Simulation summary

Pb3Cl4Br2 [P-3m1, trigonal] | rev-vdW-DF2 | volume of the unit cell (9 atoms) 270.1 Å³
BaPdZn3 [I4mm, tetragonal] | r2SCAN+SOC | volume of the conventional unit cell (Z = 2) 214.3 Å³ | volume per atom 21.43 Å³
HfZr2PtAuNiAl3 [Imm2, orthorhombic] | HSEsol | conventional cell volume 608.3 Å³ | number of atoms in the cell 36
SrZrO3 [Pmc21, orthorhombic] | DFT-PBEsol | cell volume 137.9 Å³ | number of formula units Z 2 | volume per atom 13.79 Å³
Zn8Fe4SbO4(PO4)7 [P1, triclinic] | r2SCANh | conventional cell volume 638.6 Å³ | number of formula units Z 1
Rb2MnS2 [Ibam, orthorhombic] | PET-OMat-S (machine-learned potential) | volume of the conventional unit cell (Z = 4) 608.9 Å³
Y6Zn5In [Immm, orthorhombic] | DFT (r2SCAN) | cell volume V 560.4 Å³ | number of atoms in the cell 24 | volume per atom 23.35 Å³
Nb2Cu2B [P4/mbm, tetragonal] | DFT (r2SCAN) | unit cell volume (20 atoms) 260.6 Å³
Hf2ZrTiSi4 [Pm, monoclinic] | PET-OMAD-S (machine-learned potential) | cell volume V 130.8 Å³ | number of atoms in the cell 8 | volume per atom 16.35 Å³
YCu2AlGa [I4mm] | DFT (r2SCAN) | conventional cell volume (10 atoms) 170.9 Å³
MoSn3S6Se2 [C2/m, monoclinic] | DFT (r2SCAN) | unit cell volume (24 atoms) 577.7 Å³
FeNbO4 [F222] | hybrid DFT (HSE06) | conventional cell volume (Z = 4) 294.0 Å³